DFT results

According to r²SCAN, Bi₂C₂Zr₃ (P-3m1) has a total spin moment of 0.00 μB per formula unit.
According to PBEsol+U, NdOSbTa (P4/nmm) (remark: another spin order may be lower) has a total spin moment of 2.96 μB/formula unit.
According to HSEsol, nickel(II) oxide (Cmcm) has a net moment per formula unit of 0.00 μB.
According to r²SCAN, B₄Ru₅Th₂ (Fmmm) has a total magnetic moment of 0.00 μB/formula unit.
According to r²SCAN+rVV10, Nb₂S₆TaTl₂ (R32) has a magnetic moment of 0.00 μB/formula unit.
At the r²SCAN level, Ca2Al2GeO7 (P-421m) shows a net magnetic moment per formula unit of 0.00 μB.
According to r²SCAN+rVV10, NaLa(SO4)2 (P-1) has a total spin moment of 0.00 μB/formula unit.
According to r²SCAN+rVV10, Heusler NbCo2Al (Fm-3m) has a net magnetic moment of 2.0 μB/formula unit.
At the r²SCAN level, CaCo₄Ga₂La₂ (C2/m) shows a total spin moment per formula unit of 5.3 μB.
At the HSE level, AlCuMg₂Te₄ (I-42m) shows a total magnetic moment per formula unit of 0.00 μB.
According to r²SCAN, HfMnFe4 (F-43m) has a total spin moment of 11.46 μB/formula unit.
According to LDA, NbO₈TaV₂ (Pm) (remark: another spin order may be lower) has a net moment per formula unit of 3.38 μB.
According to r²SCAN+rVV10, Sc3BeB5 (P-62m) has a magnetic moment of 0.00 μB per formula unit.
At the LAK level, RuCuC5N6O (I4mm) (remark: another spin order may be lower) shows a magnetic moment of 1.00 μB/formula unit.
At the TASK level, Co₂GeMn (Fm-3m) shows a net moment of 5.21 μB per formula unit.
At the r²SCAN level, Co₂NiSi₆ (P-3m1) shows a total magnetic moment of 0.00 μB/formula unit.